With DFT (r2SCAN), we obtain for tetragonal Li₂NpPuF₈ in No. 82 a cell volume V (24 atoms) of 319.4 Å³.
Calculations on tetragonal ErCo₂Si₂ in No. 139 with MACE-MPA-0 (machine-learned potential) yield a cell volume V of 144.9 Å³, a number of formula units Z of 2 and a volume per atom of 14.49 Å³.
Calculations on orthorhombic Sr(OH)₂ in No. 62 with r2SCAN0 yield a cell volume V of 230.8 Å³, a number of formula units Z of 4 and a volume per atom of 11.54 Å³.
With vdW-DF2, we obtain for beta-SnS a cell volume V (Z = 4) of 237.2 Å³.